Computed values

monoclinic RbGeH3 [#11] | r2SCAN | unit cell volume 189.0 Å³ | number of formula units Z 2 | volume per atom 18.90 Å³
cubic LiTiPtIn [#216] | PBEsol | volume of the conventional unit cell 248.7 Å³ | number of formula units Z 4
TaMoN2 [P-6m2] | PET-OMat-S (machine-learned potential) | cell volume (Z = 1) 42.26 Å³
CuPt-type PdAg | r2SCAN | volume of the conventional unit cell (hexagonal axes, Z = 3) 95.70 Å³
V2ZnC MAX phase | r2SCAN | volume of the conventional unit cell 94.32 Å³ | number of formula units Z 2 | volume per atom 11.79 Å³
orthorhombic La4PtNiPd2 [#25] | SOGGA | unit cell volume 187.9 Å³ | number of atoms in the cell 8
HfOS [P213] | r²SCAN+rVV10 | cell volume 181.7 Å³ | number of formula units Z 4
Ti3SnN [Cmcm] | HISS | unit cell volume (Z = 4) 291.1 Å³ | volume per atom 14.56 Å³
orthorhombic Hf2ZrCo [#36] | r2SCAN | cell volume 308.6 Å³ | number of formula units Z 4
orthorhombic ZnSiO3 [#72] | PBEsol | cell volume V (40 atoms) 565.9 Å³ | volume per atom 14.15 Å³
rhombohedral Zr3S2Te4 [#146] | rev-vdW-DF2 | unit cell volume (hexagonal axes, Z = 3) 754.1 Å³
trigonal SrInIO6 [#163] | r2SCAN | conventional cell volume 266.0 Å³ | number of atoms in the cell 18
monoclinic V2Mn2C3 [#12] | PET-OMat-S (machine-learned potential) | volume of the unit cell 137.5 Å³ | number of atoms in the cell 14
orthorhombic ScSbO4 [#65] | LAK | unit cell volume 144.6 Å³ | number of atoms in the cell 12
monoclinic ordered HfSe0.75S1.25 [#8] | r²SCAN+rVV10 | volume of the conventional unit cell (24 atoms) 566.1 Å³ | volume per atom 23.59 Å³
monoclinic BiHf17Sn6O48 [#3] | r2SCAN | conventional cell volume (144 atoms) 1764 Å³ | volume per atom 12.25 Å³
GeSi3C6 [R3m] | GFN1-xTB (tight binding) | unit-cell volume (hexagonal axes, 30 atoms) 319.6 Å³
orthorhombic Ni2MnFe [#47] | MEAM (force field) | volume of the unit cell 139.2 Å³ | number of atoms in the cell 12 | volume per atom 11.60 Å³
monoclinic ordered In0.25Ga0.75P0.5Sb0.5 [#6] | HSE06 | volume of the unit cell 205.4 Å³ | number of atoms in the cell 8 | volume per atom 25.67 Å³
Ba2GeSi3 [Fmmm] | r2SCAN | unit cell volume (48 atoms) 1262 Å³ | volume per atom 26.29 Å³
orthorhombic ScNiAl2 [#63] | PET-OMAD-S (machine-learned potential) | unit cell volume (Z = 4) 249.6 Å³
Bi2H2ClI3 [P3m1] | rVV10 | volume of the conventional unit cell (Z = 1) 215.4 Å³
trigonal NbMoCSi [#156] | PBEsol | cell volume V (4 atoms) 51.80 Å³
monoclinic C6H16Cl2N2Pd [#9] | r²SCAN+rVV10 | cell volume V (Z = 4) 994.7 Å³ | volume per atom 9.210 Å³
Mo6RuAl [Pm-3] | PET-MAD-S 1.6 (machine-learned potential) | unit cell volume (Z = 1) 121.3 Å³
Cd3ZnS4 [Pmm2] | PBEsol | volume of the unit cell 185.6 Å³ | number of formula units Z 1
monoclinic ordered K1.5Rb0.5AuSb [#6] | r2SCAN | cell volume 279.6 Å³ | number of atoms in the cell 8 | volume per atom 34.95 Å³
monoclinic RbCdIrBr4Cl2 [#5] | HISS | conventional cell volume 592.7 Å³ | number of formula units Z 2
monoclinic La18Mn8AuSb36 [#5] | r2SCAN | volume of the unit cell 3717 Å³ | number of atoms in the cell 126
triclinic Ag4Zn3Al2 [#2] | r2SCAN | unit-cell volume 141.2 Å³ | number of formula units Z 1
RbNaTiO3 [C2/c] | HSE06 | volume of the unit cell 359.5 Å³ | number of atoms in the cell 24 | volume per atom 14.98 Å³
tetragonal ordered Cu2Mg0.0625Cd0.9375O4 [#82] | r²SCAN+U | unit cell volume 2374 Å³ | number of atoms in the cell 224